Calculated properties

According to r2SCAN+rVV10, LaPS4 (P2_1/c) has a ⟨V_Bader⟩(La) of 21.1 Å^3, a ⟨V_Bader⟩(P) of 9.8 Å^3 and a ⟨V_Bader⟩(S) of 30.3 Å^3.

At the r2SCAN meta-GGA level, Ti2FeCoIr2Ga2 (P-4m2) (remark: metallic, and in good metals electrons carry most of the heat) shows a bulk modulus divided by modulus of rigidity of 2.03, a longitudinal wave velocity of 5.66 km s⁻¹, a transverse acoustic velocity of 3.09 km s⁻¹, a v_m of 3.44 km s⁻¹, a Θ_D of 432 K and a theoretical minimum κ_L of 1.2 W m⁻¹ K⁻¹.

At the r2SCAN with HSE06 band edges level, interstitial H in LuY3O6 (C2) (in the growth that favours it most) shows a formation energy ΔE_f with the Fermi level at the center of the bandgap of 0.90 eV.

At the r2SCAN+rVV10 level, a Nb5Te4(110)/TaS2(0001) stack shows an ideal work of separation (W_sep) of 0.650 J/m2, a d_min (film–substrate) of 2.69 Å and a ΔΦ (film relative to the substrate) of -2.05 eV.

According to r2SCAN with HSE06 band edges, Ga on In's site in InGaO3 (R-3) has a ZPL energy for electron capture by the +1 charge state of 2.62 eV, a Franck–Condon shift for electron capture at charge +1 of 1.28 eV, a mean phonon energy of the q → q − 1 electron-capture transition with q = +1 of 48 meV, a lower limit on the Huang–Rhys factor for electron capture by a center of charge +1 of 26.6, a classical activation energy for non-radiative electron capture by a centre of charge +1 of 0.36 eV and a vertical emission energy for radiative electron capture by the +1 state of 1.35 eV.

At the DFT (PBEsol) level, Ru2W3CN4 (P3m1) shows a lowest optical phonon frequency at Γ (imaginary shown as negative) of -132.8 cm-1.

According to r2SCAN with HSE06 band edges, the Li_Ca defect in CaGa2S4 (Fddd) (site 8b at 0.12 0.12 0.62) (remark: further charges may be stable) has a full width at half maximum of the emission band at 300 K for electron capture at charge 0 of 0.40 eV.

According to r2SCAN + spin-orbit coupling, free holes in Na8SnSi6O18 (R-3m) (remark: The holes are so heavy that they may hop rather than move in bands, which the calculation assumes) has a (PF/τ)_max (300 K) of 9.6 ×10¹⁰ W/(m K² s), a (PF/τ)_max (600 K) of 10 ×10¹⁰ W/(m K² s) and a (PF/τ)_max (900 K) of 10 ×10¹⁰ W/(m K² s).

At the HSE06 hybrid DFT level, Cu3AgCl4 (I-42m) shows an a-axis length of 5.611 Å, a unit-cell edge length c of 11.11 Å, a calculated density of 4.181 g cm⁻³, an average distance from each atom to its closest neighbor of 2.393 Å, a smallest first-neighbour distance of copper of 2.360 Å and a largest Cu–ligand distance in the first coordination shell of 2.371 Å.

According to HSE06 hybrid DFT, the Al_Sn defect (4-fold site) in Pt2AgSn4 (R-3m) (1 in 16) has an electronic density of states near the Fermi level (within about 0.4 eV) of 0.295 states/eV per atom.

According to r2SCAN meta-GGA, BaZn(SeO4)2 (R-3) (at 600 K) has a κ_ph of 1.2 W m⁻¹ K⁻¹, a κ_lat without phonon-isotope scattering of 1.2 W m⁻¹ K⁻¹, a κ_lat (grain size 100 nm) of 1.1 W m⁻¹ K⁻¹, a lattice thermal diffusivity (D_lat) of 0.44 mm²/s, a volumetric heat capacity at constant volume of 2.74 MJ/(m³ K) and a heat-capacity-weighted relative anharmonic linewidth (% of phonon frequency) of 7.0.

At the SG4 level, Pb3CdSnTe5 (R3m) (+1.6% biaxial strain in the (0001) plane) shows a calculated lowest direct bandgap of 0.509 eV.